DFT results

Crystal	Symmetry	Functional	Unit cell volume [Å³]	Number of formula units Z
LaNiZn	P-62m	MS-B86bl	176.6	3